DFT results

When tetragonal Pb2VO4 [I4/mmm] (in the Ba2VO4 lattice) is calculated with r2SCAN+rVV10, the largest spin moment on one atom is 0.852 μB.
We ran DFT (r2SCAN) on CrOCl [Pmmn] and found that its largest spin moment on one atom is 2.912 μB.
When a Cr-on-Ni substitution in monoclinic La2NiPtO6 [C2/m] (1 in every 4 substituted) is calculated with hybrid DFT (HSE06) (remark: not the ground state; doubtful: differences from other cells or methods may come from unequal k-meshes, smearings or other settings), the largest spin moment on one atom is 3.125 μB.
We ran DFT (r2SCAN) on cubic WNi7 [Fm-3m] (uniaxial strain ε = +0.8% along [111]) (remark: doubtful) and found that its largest spin moment on one atom is 0.877 μB.
When a (100) film of Cs2MoOF5 (about 10 Å thick ({110} on the underlying cubic axes), with Br for the outermost F) is calculated with DFT (r2SCAN), the largest spin moment on one atom is 0.533 μB.
We ran N12-SX on tetragonal ErAgTe2 [P-421m] (at a pressure of 4 GPa) and found that its largest spin moment on one atom is 2.984 μB.